At the HSE06 level, AgMg2F6 [P42/mnm] shows a unit cell volume (Z = 2) of 218.7 Å³ and a volume per atom of 12.15 Å³.

According to r²SCAN, Sr2CrO2Cl2 [I4/mmm, No. 139] (remark: not the ground state) has a unit cell volume (Z = 2) of 255.1 Å³.

According to PBEsol, Hf3Sn [Pm-3m, No. 221] has a unit cell volume (4 atoms) of 83.91 Å³ and a volume per atom of 20.98 Å³.

At the r²SCAN level, Na2InGaS4 [Amm2, No. 38] shows a unit cell volume of 395.6 Å³ and a number of atoms in the cell of 16.

According to HSE06+D3(BJ), Sn2TiSe6 [C2/m, No. 12] has a unit cell volume of 428.9 Å³ and a number of formula units Z of 2.

At the vdW-DF-cx level, KCd2Mg2As3 [R-3m] shows a unit cell volume (hexagonal axes, Z = 3) of 610.7 Å³.

At the MACE-MPA-0 (machine-learned potential) level, NiAs-type PtSn [P63/mmc] shows a unit cell volume of 83.72 Å³ and a number of atoms in the cell of 4.

According to HSE06, AgPa3N4S2 [I-4m2] has a unit cell volume (Z = 2) of 330.8 Å³.

According to PET-OMAD-S+D3(BJ) (machine-learned potential), C5H8Te3 [C2/c, No. 15] has a unit cell volume of 842.3 Å³ and a number of formula units Z of 4.

According to MACE-MPA-0 (machine-learned potential), CaAu4P2 [R-3m, No. 166] has a unit cell volume (hexagonal axes, 21 atoms) of 407.7 Å³.

At the MACE-MPA-0 (machine-learned potential) level, La2ScLuO6 [Pm, No. 6] shows a unit cell volume (10 atoms) of 165.5 Å³.

According to MS-PBEl, TiPdHg2 [P4/mmm, No. 123] (remark: not the ground state) has a unit cell volume of 73.43 Å³ and a number of formula units Z of 1.

According to LDA, Cd3HgSTe3 [Pm, No. 6] has a unit cell volume of 249.2 Å³, a number of formula units Z of 1 and a volume per atom of 31.15 Å³.

At the rev-vdW-DF2 level, hcp elemental silicon [P63/mmc, No. 194] shows a unit cell volume (2 atoms) of 29.42 Å³ and a volume per atom of 14.71 Å³.

According to r²SCAN+rVV10, Co(OH)2 [P-3m1] has a unit cell volume (5 atoms) of 38.95 Å³.

According to LDA, PtO(SO4) [C2/c] has a unit cell volume (Z = 4) of 324.2 Å³.